Computed values

Compound  Symmetry  Case  Method  Calculated energy band gap [eV]  lab value
antifluorite Mg$_2$Ge  -  single point on the r2SCAN geometry  PBE0  1.11  band gap = 0.55 eV (polycrystal, thermal gap, extrapolated to 0 K)
GaLi$_3$H$_6$  P2$_1$/c  -  HSE06  3.43  -
BiSbTe2I2  Pm  -  DSH  1.48  -
CrI$_2$  Cmc2$_1$  -  r2SCAN+U+rVV10  1.19  -
AuCs$_2$H$_5$  I4mm  ε$_{biax}$ = -3% in the (001) plane, all other strains zero  HSE03  2.01  -
Zn$_3$PtCuMg  Amm2  -  HSEsol  0.00  -
Ni$_9$Hf$_2$Mg  P4/mmm  -  r2SCAN  0.00  -
ThPaPu2As4  P2/m  -  HSE06  0.00  -